{"formula": "tetragonal SrRhGe2Si", "sg": "I4mm", "xc": "r²SCAN+rVV10", "volume of the conventional unit cell (10 atoms) [Å³]": 193.4}
{"formula": "monoclinic MgCu2GeTe3Se", "sg": "Cm", "xc": "DFT (PBEsol)", "volume of the conventional unit cell [Å³]": 421.7, "number of formula units Z": 2, "volume per atom [Å³]": 26.35}
{"formula": "Cs2NiO2", "sg": "I4/mmm", "xc": "r2SCAN meta-GGA", "volume of the conventional unit cell [Å³]": 262.8, "number of formula units Z": 2, "volume per atom [Å³]": 26.28}
{"formula": "orthorhombic Hf2Zr2P3O", "sg": "Cmmm", "xc": "r2SCAN meta-GGA", "volume of the conventional unit cell (Z = 2) [Å³]": 265.1, "volume per atom [Å³]": 16.57}
{"formula": "monoclinic Ta2Re4Mo", "sg": "C2/m", "xc": "HSE12s", "volume of the conventional unit cell [Å³]": 217.0, "number of atoms in the cell": 14}
{"formula": "cubic CaZrO3", "sg": "Pm-3m", "xc": "WC", "volume of the conventional unit cell (Z = 1) [Å³]": 68.46, "volume per atom [Å³]": 13.69}
{"formula": "cubic Li3Bi", "sg": "Fm-3m", "xc": "r2SCAN meta-GGA", "volume of the conventional unit cell (Z = 4) [Å³]": 303.7, "volume per atom [Å³]": 18.98}
{"formula": "triclinic Sr2CuNiCoFeN4", "sg": "P1", "xc": "r2SCAN meta-GGA", "volume of the conventional unit cell [Å³]": 138.4, "number of formula units Z": 1, "volume per atom [Å³]": 13.84}
{"formula": "hexagonal EuIr5", "sg": "P6/mmm", "xc": "r2SCAN meta-GGA", "volume of the conventional unit cell (Z = 1) [Å³]": 104.7, "volume per atom [Å³]": 17.45}
{"formula": "orthorhombic MoNbSe4", "sg": "Pmma", "xc": "BEEF-vdW", "volume of the conventional unit cell [Å³]": 273.7, "number of formula units Z": 2}
{"formula": "hexagonal YNiZn", "sg": "P-62m", "xc": "r2SCAN meta-GGA", "volume of the conventional unit cell (Z = 3) [Å³]": 158.6, "volume per atom [Å³]": 17.62}
{"formula": "beta-silver bismuth selenide", "xc": "PET-MAD-S 1.6 (machine-learned potential)", "volume of the conventional unit cell (hexagonal axes, Z = 3) [Å³]": 298.9}
{"formula": "rhombohedral Sb4Te2S", "sg": "R-3m", "xc": "r²SCAN+D3(BJ)-ATM", "volume of the conventional unit cell (hexagonal axes, Z = 3) [Å³]": 642.7}
{"formula": "CdZnSeTe", "sg": "R3m", "xc": "PET-OMAD-S (machine-learned potential)", "volume of the conventional unit cell (hexagonal axes) [Å³]": 337.2, "number of atoms in the cell": 12}
{"formula": "orthorhombic YMoO3", "sg": "Pnma", "xc": "r²SCAN+U+rVV10", "volume of the conventional unit cell [Å³]": 245.2, "number of formula units Z": 4}
{"formula": "Zn(BF4)F", "sg": "C2/c", "xc": "r2SCAN meta-GGA", "volume of the conventional unit cell (Z = 4) [Å³]": 349.7, "volume per atom [Å³]": 12.49}
{"formula": "CsTmZnTe3", "sg": "Cmcm", "xc": "BLYP", "volume of the conventional unit cell (Z = 4) [Å³]": 964.6}
{"formula": "tetragonal Zr8CuAgGa2", "sg": "P422", "xc": "DFT (PBEsol)", "volume of the conventional unit cell [Å³]": 234.5, "number of formula units Z": 1}
{"formula": "hexagonal KNa5P2", "sg": "P-6m2", "xc": "DFT (PBEsol)", "volume of the conventional unit cell [Å³]": 202.6, "number of formula units Z": 1}
{"formula": "tetragonal TiRuIrAl", "sg": "P4mm", "xc": "DFT (PBEsol)", "volume of the conventional unit cell (Z = 1) [Å³]": 55.32}
{"formula": "orthorhombic TiCr2NbO8", "sg": "Cmmm", "xc": "DFT (PBEsol)", "volume of the conventional unit cell (Z = 2) [Å³]": 245.4}
{"formula": "tetragonal Ca3Ag2Al", "sg": "P4/mmm", "xc": "r2SCAN meta-GGA", "volume of the conventional unit cell [Å³]": 151.6, "number of formula units Z": 1}
{"formula": "monoclinic magnesium metasilicate", "sg": "C2/m", "xc": "MACE-MPA-0 (machine-learned potential)", "volume of the conventional unit cell (20 atoms) [Å³]": 208.4, "volume per atom [Å³]": 10.42}
{"formula": "Pd6Cu5In", "sg": "Cmmm", "xc": "r2SCAN meta-GGA", "volume of the conventional unit cell [Å³]": 332.9, "number of formula units Z": 2, "volume per atom [Å³]": 13.87}